Simulation summary

At the r2SCAN+U level, trigonal KMoS<sub>2</sub>O<sub>8</sub> in P-3 shows an average molybdenum spin moment with its induced spin polarisation included of 3 μB. According to r2SCAN meta-GGA, tetragonal TiYSb in I4/mmm has an average titanium spin moment with its induced spin polarisation included of 1.84 μB. At the r2SCAN+U level, K2PbCoO4 in I-4 shows an average cobalt spin moment with its induced spin polarisation included of 3 μB. At the r2SCAN meta-GGA level, hexagonal RhBaO<sub>3</sub> in P6<sub>3</sub>/mmc shows an average rhodium spin moment with its induced spin polarisation included of 0.46 μB. At the r2SCAN+U level, PbCdNiO4 in Imma shows an average nickel spin moment with its induced spin polarisation included of 2 μB. According to r2SCAN meta-GGA, Gd2Si2O7 in C2/m has an average gadolinium spin moment with its induced spin polarisation included of 7 μB. At the r2SCAN meta-GGA level, orthorhombic CuInO<sub>5</sub>P in Pnma shows an average copper spin moment with its induced spin polarisation included of 1 μB. At the r2SCAN meta-GGA level, Cu2YBaO5 in P4/mmm, #123 shows an average copper spin moment with its induced spin polarisation included of 1.06 μB. At the r2SCAN meta-GGA level, rhombohedral FeCr<sub>3</sub>W<sub>2</sub> in R-3m shows an average iron spin moment with its induced spin polarisation included of 3.21 μB. At the r2SCAN meta-GGA level, Ag3OsBr2F6 in C2/m shows an average osmium spin moment with its induced spin polarisation included of 3 μB. According to r2SCAN+rVV10, C24H18Cl4Mn2N12 in P-1 has an average manganese spin moment with its induced spin polarisation included of 5 μB. At the r2SCAN meta-GGA level, RbRhF6 in R-3 shows an average rhodium spin moment with its induced spin polarisation included of 2 μB. According to r2SCAN meta-GGA, Ni3Tl2S2 in R-3m has an average nickel spin moment with its induced spin polarisation included of 0.21 μB. At the r2SCAN meta-GGA level, Rb2K3IrO6 in C2/m shows an average iridium spin moment with its induced spin polarisation included of 2 μB. At the r2SCAN meta-GGA level, anti-PbO-type CoSe shows an average cobalt spin moment with its induced spin polarisation included of 1.79 μB. According to r2SCAN+U, Rb4CaMn3F12 in Im-3m has an average manganese spin moment with its induced spin polarisation included of 5 μB. At the r2SCAN meta-GGA level, MgFeAs in P4/nmm shows an average iron spin moment with its induced spin polarisation included of 2.94 μB. At the r2SCAN+U+rVV10 level, triclinic TiNa<sub>2</sub>KCl<sub>6</sub> in P1 shows an average titanium spin moment with its induced spin polarisation included of 1 μB. According to r2SCAN+U, ErCu(TeO3)2Br in P21/c has an average copper spin moment with its induced spin polarisation included of 1 μB. At the r2SCAN+U+rVV10 level, monoclinic CuSO<sub>4</sub> in P2<sub>1</sub>/m shows an average copper spin moment with its induced spin polarisation included of 1 μB. At the r2SCAN+U level, cubic MoRbFr<sub>2</sub>F<sub>6</sub> in Fm-3m shows an average molybdenum spin moment with its induced spin polarisation included of 3 μB. According to r2SCAN meta-GGA, VZn2 in I4/mmm (remark: The state that began with all its spins parallel has lost its moments, and lies 141 meV per spin above this order in r2SCAN, which is far less than parallel spins do in the model. So its spins don't follow the model, and none of these values can be relied on) has an average vanadium spin moment with its induced spin polarisation included of 1.66 μB. According to r2SCAN meta-GGA, tetragonal MgY in P4/nmm has an average yttrium spin moment with its induced spin polarisation included of 0.28 μB. According to r2SCAN meta-GGA, trigonal CrSrTeO<sub>6</sub> in P312 has an average chromium spin moment with its induced spin polarisation included of 1.98 μB. At the r2SCAN+U+rVV10 level, orthorhombic MnAgTl<sub>2</sub>Br<sub>5</sub> in Cmc2<sub>1</sub> shows an average manganese spin moment with its induced spin polarisation included of 5 μB. According to r2SCAN+U, monoclinic NiZnF<sub>4</sub> in C2/c has an average nickel spin moment with its induced spin polarisation included of 2 μB. According to r2SCAN meta-GGA, tetragonal CrVTi in I4mm has an average vanadium spin moment with its induced spin polarisation included of 1.77 μB and an average chromium spin moment with its induced spin polarisation included of 1.74 μB. At the r2SCAN meta-GGA level, tetragonal Ru<sub>3</sub>V<sub>2</sub>Sc in P4/mmm shows an average vanadium spin moment with its induced spin polarisation included of 0.34 μB. According to r2SCAN meta-GGA, orthorhombic Al<sub>2</sub>MnAsO<sub>8</sub> in Cmmm has an average manganese spin moment with its induced spin polarisation included of 2.31 μB. At the r2SCAN+rVV10 level, tetragonal NbFr<sub>2</sub>Br<sub>4</sub>Cl<sub>2</sub> in I4/mmm shows an average niobium spin moment with its induced spin polarisation included of 1 μB. At the r2SCAN meta-GGA level, orthorhombic CoZr<sub>3</sub>N in Cmcm shows an average cobalt spin moment with its induced spin polarisation included of 0.76 μB. According to r2SCAN meta-GGA, tetragonal Mn<sub>2</sub>SrAs<sub>2</sub> in I4/mmm has an average manganese spin moment with its induced spin polarisation included of 4.41 μB.